crystal; space group; system; method; remark; result
Zn4CuFe4; I4/mmm, no. 139; -; r2SCAN; -; "μ_Fe 2.76 μ_B; μ_Zn -0.05 μ_B"
ordered Mg0.5Zn0.5MnO3; R3, no. 146; -; HSE06; -; largest sphere-integrated Mn moment magnitude 2.65 μ_B
BiAg2SbSe4; Imma, no. 74; Va_Sb; HSE06; -; "E(0/1-) - E_VBM 0.00 eV; E_CBM - E(0/1-) 0.66 eV; E(1-/2-) - E_VBM 0.00 eV; E_CBM - E(1-/2-) 0.66 eV; E(2-/3-) - E_VBM 0.00 eV; E_CBM - E(2-/3-) 0.66 eV"
CrScF5; Pnma, no. 62; -; r²SCAN+U; -; "theoretical density 3.10 g/cc; decomposition energy ΔE_d (compound minus competing phases) 36 meV atom⁻¹"
Ni9FeSi2; P4/mmm, no. 123; -; r2SCAN; -; magnetic moment per atom 0.5 μB/atom
C8HCsN4O2; P-1; -; r²SCAN+rVV10; -; "C24 -1.6 GPa; C25 -0.2 GPa; C26 -2.6 GPa; C34 5.8 GPa; C35 2.7 GPa; C36 -1.8 GPa"
Bi2In4S9; P-3c1; N on S's site, site 12g at 0.03 0.38 0.92; r²SCAN with HSE06 band edges; further charges may be stable; "E(3+/2+) - E_VBM 0.10 eV; E_CBM - E(3+/2+) 1.85 eV; E(2+/1+) - E_VBM 0.61 eV; E_CBM - E(2+/1+) 1.34 eV; E(1+/1-) - E_VBM 0.76 eV; E_CBM - E(1+/1-) 1.19 eV"
Ba0.369Sr0.631O; Fm-3m, no. 225; statistically disordered mixed crystal; r2SCAN; -; V/N 19 Å^3/atom
SnGeSi3; C2/m; neutral Sn vacancy, 30-atom cell; PBEsol; -; DOS within ~0.4 eV of E_F 0.195 states/eV per atom
Fm-3m SrF2(111) on P-421m BaS3(100), fit 2; -; -; r²SCAN+rVV10 with HSE06 band edges; -; "valence band offset of SrF2 with respect to BaS3 -4.54 eV; conduction band offset of SrF2 with respect to BaS3 2.08 eV"
Y5LaSb6; C2/m, no. 12; -; r2SCAN; -; ΔE_f -1.4 eV atom⁻¹
AgNa3S2; Ibam, no. 72; n-type carriers; HSE06 + spin-orbit coupling; -; "thermopower S with 1e+18 carriers/cm³ at 900 K -519 uV/K; thermopower S with 1e+19 carriers/cm³ at 900 K -323 uV/K; thermopower S with 1e+20 carriers/cm³ at 900 K -144 uV/K"